* tetragonal Rb2CdF4 (I4/mmm, No. 139): r²SCAN unit cell volume 270.3 Å³, number of atoms in the cell 14
* cubic SnF3 (Fm-3m, No. 225): PBEsol unit cell volume (32 atoms) 651.8 Å³
* LuGe (Pnma): r²SCAN volume of the conventional unit cell 167.4 Å³, number of formula units Z 4
* rhombohedral HgZnTe2 (R3m, No. 160): Stillinger-Weber (force field) unit cell volume (hexagonal axes) 741.3 Å³, number of formula units Z 6
* rhombohedral Eu2CuZn (R3m, No. 160): HSE06+D3(BJ) cell volume (hexagonal axes) 344.5 Å³, number of atoms in the cell 12
* tetragonal La2Ir4GaSn3 (P-4m2, No. 115): HSE06 unit cell volume (10 atoms) 210.8 Å³
* TaCu2 (I4/mmm): EAM (force field) volume of the conventional unit cell 80.36 Å³, number of formula units Z 2
* rhombohedral Eu3(BO3)(PO4) (R3m, No. 160): r2SCAN+rVV10 volume of the conventional unit cell (hexagonal axes, 36 atoms) 474.8 Å³, volume per atom 13.19 Å³
* LaRh2Si2 (I4/mmm): r²SCAN cell volume 176.1 Å³, number of formula units Z 2
* hcp nickel (P6_3/mmc, No. 194): HSE12 volume of the unit cell 24.19 Å³, number of atoms in the cell 2, volume per atom 12.10 Å³
* orthorhombic CuTa2Se5 (Cmcm, No. 63): r2SCAN+rVV10 unit cell volume (Z = 4) 721.9 Å³
* trigonal AuCuSn2 (P-3m1, No. 164): PW91 volume of the unit cell (Z = 3) 259.0 Å³
* tetragonal BaSrRuO4 (I4mm, No. 107): MACE-MPA-0 (machine-learned potential) cell volume (14 atoms) 209.8 Å³
* monoclinic Mg6InGa5 (C2/m, No. 12): PBEsol volume of the unit cell 459.1 Å³, number of atoms in the cell 24
* tetragonal Rh2NiAl3 (P4/mmm, No. 123): HSE06 unit cell volume (6 atoms) 75.96 Å³, volume per atom 12.66 Å³
* hexagonal Pt5Ga (P-62m, No. 189): r2SCAN+D3(BJ) cell volume V 89.61 Å³, number of formula units Z 1
* W2V2CN3 (Cmmm): PET-OMat-S (machine-learned potential) unit cell volume (Z = 2) 155.9 Å³
* Ac2ScN3 (C2/c): r²SCAN conventional cell volume (Z = 8) 895.7 Å³
* hexagonal Sc3Mg3NiSi2 (P-62m, No. 189): r²SCAN unit-cell volume (Z = 1) 165.5 Å³, volume per atom 18.39 Å³
* BaCaZnSe3 (P21/m): PBEsol unit-cell volume 317.7 Å³, number of formula units Z 2
* monoclinic Ba2SrAl2As4 (C2/m, No. 12): N12 conventional cell volume 489.1 Å³, number of atoms in the cell 18
* tetragonal Zr3Pd4Sb4 (I-42m, No. 121): PET-MAD-S 1.6 (machine-learned potential) unit cell volume 506.7 Å³, number of atoms in the cell 22
* tetragonal YAg2Si2 (I4/mmm, No. 139): PBEsol volume of the unit cell (Z = 2) 178.6 Å³
* Cu2CdSnS2Te2 (Fmm2): HSE06 volume of the unit cell (Z = 4) 824.4 Å³
* monoclinic Cs2SrZn2S4 (C2/m, No. 12): PET-MAD-S 1.6 (machine-learned potential) unit cell volume (18 atoms) 508.2 Å³
* orthorhombic distrontium rhodate (Cmce, No. 64): r²SCAN cell volume 383.3 Å³, number of formula units Z 4
* tetragonal TlSeCN (P4/nmm, No. 129): r2SCAN+rVV10 unit cell volume (Z = 2) 188.6 Å³, volume per atom 23.57 Å³
* tetragonal TlInAl2Po4 (P4/nbm, No. 125): HSE06 unit cell volume (Z = 2) 532.9 Å³
* orthorhombic LaCoPb2Si (Fmm2, No. 42): r2SCAN+rVV10 volume of the conventional unit cell (20 atoms) 452.9 Å³
* monoclinic AlGaO3 (Cm, No. 8): MACE-MPA-0+D3(BJ) (machine-learned potential) conventional cell volume (20 atoms) 201.8 Å³, volume per atom 10.09 Å³
* rhombohedral Ba2Mg16Ga (R3m, No. 160): r²SCAN unit cell volume (hexagonal axes, 57 atoms) 1485 Å³
* tetragonal FePt2 (I4/mmm, No. 139): MACE-MPA-0 (machine-learned potential) unit cell volume 87.58 Å³, number of atoms in the cell 6